DFT results

Formula	Symmetry	Functional	Average bond length from I to its 2 closest atoms [Å]	Average bond length from Br to its 2 closest atoms [Å]
monoclinic Cs2Tl3I4Br	C2/m, #12	HSE06	3.484	3.282